Computed values

crystal & symmetry & case & method & result \\
\hline
CuInSi$_{2}$O$_{6}$ & R3 & -0.5% (0001) biaxial strain & PET-MAD-S 1.6+D3(BJ) (machine-learned potential) & volume 9.5 Å³ per atom \\
Nb$_{3}$I$_{7}$Br & Cm & - & r2SCAN+rVV10 & net magnetic moment 0.00 μB per atom \\